Computed values

r2SCAN with HSE06 band edges run on BaSr2AlO4F in #140, V_Ba finished: no. of unpaired e⁻ (charge 0) = 0.00, no. of unpaired e⁻ (charge -1) = 1, no. of unpaired e⁻ (charge -2) = 0.00
r2SCAN meta-GGA run on Zn2OSe in #122 finished: position of the strongest Raman peak = 190 1/cm, percent area of the most intense Raman band = 57, Raman efficiency of the strongest peak = 1000 ×10⁻⁹ per cm per sr, Raman efficiency summed over all modes = 1800 ×10⁻⁹ per cm per sr, average ion-clamped dielectric constant = 6.06
r2SCAN meta-GGA run on AuSbSe in Pm finished: bare Drude plasma energy = 5.10 eV, smallest principal Drude plasma energy ħω_p = 2.14 eV, position of the lowest plasmon resonance = 15.54 eV, localized surface plasmon resonance quality factor −ε1/ε2 at 633 nm = 0.11, solar absorptivity of the opaque material = 37 %, daylight transmittance of a 10 nm film = 23 %
vdW-DF2 run on Li2PtGa in #216 finished: electronic density of states near the Fermi level (within about 0.2 eV) = 0.370 states/eV per atom, average vF = 7.902 10⁵ m/s, Drude ħω_p (rms average over x, y and z) = 6.661 eV, orientationally averaged ρλ figure of merit = 9.594 10⁻¹⁶ Ω m²